First-principles data

When Al7Mo6 in R-3m is calculated with GGA-PBEsol, the cell volume (hexagonal axes) is 571.3 Å³, the number of atoms in the cell is 39 and the volume per atom is 14.65 Å³.

When Ba2FeO9Sn2Sr in P3m1 is calculated with HISS, the unit cell volume (15 atoms) is 195.2 Å³.

We ran r2SCAN+U on MnO5ScTi in Pbca and found that its volume of the conventional unit cell is 772.5 Å³, its number of atoms in the cell is 64 and its volume per atom is 12.07 Å³.

When HfPdSb in P-62m is calculated with PET-OMat-S (machine-learned potential), the unit cell volume (Z = 3) is 178.0 Å³.

We ran MACE-MPA-0+D3(BJ) (machine-learned potential) on In7GaSb5As3 in P3m1 and found that its cell volume V (16 atoms) is 508.6 Å³ and its volume per atom is 31.79 Å³.

We ran r²SCAN on AlBaSn3 in C2/m and found that its cell volume V (Z = 4) is 625.0 Å³ and its volume per atom is 31.25 Å³.

When As4In6NP in Pmm2 is calculated with GFN1-xTB (tight binding), the cell volume V is 303.6 Å³ and the number of atoms in the cell is 12.

When HfZrGe2O8 in Cm is calculated with r2SCAN+SOC, the cell volume is 293.2 Å³ and the number of atoms in the cell is 24.

When IrNi2 in Cm is calculated with r²SCAN, the unit cell volume is 144.8 Å³ and the number of atoms in the cell is 12.

When GeVW in P4/nmm is calculated with GGA-PBEsol, the unit cell volume (Z = 2) is 90.38 Å³ and the volume per atom is 15.06 Å³.

When Ag2HgS3SnTe in Cm is calculated with r²SCAN, the conventional cell volume (16 atoms) is 426.2 Å³.

We ran PET-OMat-S (machine-learned potential) on AlAsIn2P2 in P3m1 and found that its volume of the unit cell (6 atoms) is 152.6 Å³ and its volume per atom is 25.43 Å³.